Computed values

## Sc6S5 in C2/m, monoclinic
DFT (r2SCAN) results
conventional cell volume (Z = 2): 410.5 Å³

## Hf3In2S6 in C2/m, monoclinic
DFT (r2SCAN) results
cell volume (22 atoms): 556.8 Å³

## nickel subsulphide in R32, rhombohedral
PET-OMATPES (a learned potential that was trained on r2SCAN), at its own relaxed structure and not DFT's results
cell volume V (hexagonal axes, 15 atoms): 196.5 Å³
volume per atom: 13.10 Å³

## Ta2W2TiC5 in I4/mmm
SevenNet-l3i5 (machine-learned potential) results
volume of the conventional unit cell: 215.1 Å³
number of atoms in the cell: 20